Cs4PbO4 (space group P21/c); HSE06 hybrid DFT; calculated direct band gap: 3.38 eV; calculated band gap with SOC: 3.39 eV; calculated minimum direct band gap with spin-orbit coupling: 3.39 eV
BaHf2F10 (space group #15); r2SCAN meta-GGA; stiffness coefficient c46: -7.0 GPa
La6Sn2GeTe3 (space group #12), Mössbauer hyperfine parameters of 119Sn; r2SCAN+rVV10; chemical isomer shift of tin relative to SnO2 or CaSnO3: 2.00 mm/s; electric quadrupole splitting at the tin nucleus: 0.12 mm/s; Sn-site V_zz: -1.47 ×10²¹ V/m²; EFG asymmetry (Sn): 0.33
TiV2O7 (space group #5); r2SCAN+U (remark: without LO-TO splitting); highest optical phonon frequency at Γ: 1061 cm-1